DFT results

cubic H6Mg2Rh in Fm-3m, no. 225 by r2SCAN → volume of the unit cell 285.5 Å³, number of formula units Z 4
orthorhombic Al2CuNi2Rh in Amm2, no. 38 by r²SCAN+rVV10 → unit cell volume (Z = 2) 145.3 Å³
orthorhombic SiTa in Immm, no. 71 by r2SCAN → cell volume V (Z = 4) 131.0 Å³
Cd8SeS3Te4 in C2 by PET-OMat-S (machine-learned potential) → unit-cell volume (32 atoms) 1004 Å³
monoclinic Ge4Ni3Pt in Pm, no. 6 by PBEsol → unit-cell volume 111.3 Å³, number of atoms in the cell 8, volume per atom 13.92 Å³
tetragonal Al3GaN4 in P-4m2, no. 115 by PBEsol → unit cell volume 85.59 Å³, number of atoms in the cell 8, volume per atom 10.70 Å³
cubic GaO4V in Pa-3, no. 205 by r2SCAN → unit-cell volume 771.4 Å³, number of formula units Z 8, volume per atom 16.07 Å³
half-Heusler IrMnSn by AM05 → unit-cell volume 221.6 Å³, number of formula units Z 4, volume per atom 18.47 Å³
trigonal Cs2F6Hf in P-3m1, no. 164 by r²SCAN+D3(BJ)-ATM → conventional cell volume (9 atoms) 173.2 Å³
rhombohedral CaSi2Te6Y in R3, no. 146 by r2SCAN → volume of the unit cell (hexagonal axes, Z = 3) 1011 Å³
triclinic C18H15AlCl3P in P-1, no. 2 by r²SCAN+rVV10 → conventional cell volume 898.3 Å³, number of formula units Z 2
trigonal O2Sc2Te in P-3m1, no. 164 by HSE06 → volume of the unit cell 78.85 Å³, number of atoms in the cell 5, volume per atom 15.77 Å³